{"formula": "orthorhombic SrMgH4", "sg": "No. 36", "xc": "DD-RSH-CAM with spin-orbit coupling", "calculated excess of the least direct gap over the band gap by DD-RSH-CAM [eV]": 0.56}